crystal & space group & theory & result \\
\hline
triclinic Zn2FeP2O8 & No. 2 & r2SCAN+U shifted to the HSE06 gap & refractive index in the long-wavelength limit 1.69; electronic dielectric constant 2.84; 589 nm refractive index 1.70; double refraction at long wavelengths 0.008; refractive-index anisotropy at 589 nm 0.008; Abbe number Vd 56 \\
tetragonal AgCs5Br4 & No. 139 & r2SCAN+rVV10 shifted to the HSE06 gap & theoretical energy difference ΔE (absorption onset minus band gap) 0.00 eV; lowest photon energy with direct absorption coefficient α_dir ≥ 10 μm⁻¹ 2.97 eV; linear absorption coefficient (direct transitions, 589 nm) 6.6 per μm; maximum theoretical PV efficiency for a 0.5-micrometer-thick absorber (direct absorption only) 24.2 % \\